{"formula": "bridgmanite (MgSiO3)", "sg": "Pnma", "xc": "PBEsol", "unit cell volume [Å³]": 163.8, "number of atoms in the cell": 20, "volume per atom [Å³]": 8.188}
{"formula": "Ni7O8", "sg": "C2/m", "xc": "r²SCAN+U", "conventional cell volume (30 atoms) [Å³]": 284.7}
{"formula": "rock-salt KBr", "sg": "Fm-3m", "xc": "r²SCAN", "unit cell volume (8 atoms) [Å³]": 288.7}
{"formula": "FeNiSb₆", "sg": "Pn3̄, cubic", "xc": "r²SCANh", "volume of the conventional unit cell [Å³]": 743.7, "number of atoms in the cell": 32}